Bi2ZnB2O7 (space group Pba2), r²SCAN-relaxed geometry
functional: DD-RSH-CAM with spin-orbit coupling
calculated smallest direct gap: 4.68 eV

Gd2H2I3Br (space group P3m1)
functional: HSE06
calculated smallest direct gap: 3.99 eV
calculated band gap including spin-orbit coupling: 3.57 eV

Bi2MoO5 (space group P-1)
functional: r2SCAN+rVV10
calculated smallest direct gap: 1.25 eV

Ni3GeSe5 (space group P2/m)
functional: HSE06
calculated smallest direct gap: 0.39 eV

Ag2HgSiTe3Se (space group Cm)
functional: HSE06
calculated smallest direct gap: 0.93 eV

KBiScOsO6 (space group R3)
functional: HSE06
calculated smallest direct gap: 2.30 eV
ρ_calc: 7.29 g/cm³
E_compound − E_competing phases: 22 meV atom⁻¹

MgCdIn4S8 (space group R3m)
functional: HSE06
calculated smallest direct gap: 1.75 eV
calculated band gap including spin-orbit coupling: 1.69 eV

RbHgTlTe (space group F-43m)
functional: HSE06
calculated smallest direct gap: 1.74 eV
calculated band gap including spin-orbit coupling: 1.15 eV
calculated minimum direct band gap with spin-orbit coupling: 1.15 eV